First-principles data

## cubic BaTiO₃
Hartree-Fock+SOC results
cell volume V (Z = 1): 64.14 Å³

## Fe₃Co₄Ge₂ (#164)
r²SCAN results
unit-cell volume (Z = 2): 207.7 Å³

## BaAuIn₃ (#42)
r²SCAN results
volume of the unit cell: 557.2 Å³
number of formula units Z: 4

## ReTe₂ (#2)
rev-vdW-DF2 results
unit cell volume: 308.0 Å³
number of atoms in the cell: 12

## CaAuRuSi₂ (#119)
PBEsol results
unit cell volume (10 atoms): 170.2 Å³

## Hf₃Ni₃As₄ (#220)
r²SCAN results
volume of the unit cell (Z = 4): 632.8 Å³

## Hf₁₂Ir₃Pt (#202)
PBEsol results
unit-cell volume (64 atoms): 1195 Å³
volume per atom: 18.67 Å³

## BaCu₂SiSe₂Te₂ (#5)
HSE06 results
conventional cell volume (16 atoms): 445.4 Å³